Compound  Symmetry  Functional  Result
Zr4Ti4ZnAg3 intermetallic  I4mm  r²SCAN  unit cell volume (Z = 2) 454.1 Å³
CuAgCdGeTe4  I-4  HSE  unit cell volume 489.1 Å³; number of atoms in the cell 16; volume per atom 30.57 Å³
Mn4IrPt2Ga intermetallic  I-4m2  r²SCAN  unit-cell volume (Z = 2) 231.2 Å³
Sc2Co3Be intermetallic  R-3m  r²SCAN  volume of the conventional unit cell (hexagonal axes, 18 atoms) 242.1 Å³
GeSe (germanium selenide)  P6_3/mmc  HSE12s  unit cell volume (Z = 2) 89.92 Å³
BaNi3 intermetallic  R-3m  GGA-PBEsol  cell volume V (hexagonal axes, Z = 3) 223.8 Å³
ZrAu intermetallic  P4/nmm  MACE-MPA-0 (machine-learned potential)  unit cell volume 79.41 Å³; number of formula units Z 2
Y2In intermetallic  P6_3/mmc  GGA-PBEsol  cell volume (Z = 2) 162.6 Å³; volume per atom 27.11 Å³